DFT results

Calculations on CaGa2O6Si (Cc, No. 9) with PBEsol yield a unit cell volume (40 atoms) of 447.9 Å³.
Calculations on CdGaInO4 (R3m, No. 160) with SevenNet-0 (machine-learned potential) yield a unit cell volume (hexagonal axes, 21 atoms) of 279.3 Å³.